Task: estimate the DFT (PBEsol) result for the beryllium zinc sulfide BeZnS2 (No. 115) (-3.6% uniaxial strain along [001]).
Answer: V/N 16.4 A^3/atom

Q: What does DFT (r2SCAN) give for the cesium cobalt manganese sulfide Cs2CoMnS4 (No. 44)?
A: The V/N is 29.1 A^3/atom.

Task: estimate the DFT (r2SCAN) result for Cu2SiSe3 (No. 36) (no spin).
Answer: V/N 20.7 A^3/atom

Task: estimate the AM05 result for CaCAs2 (No. 166).
Answer: V/N 29.9 A^3/atom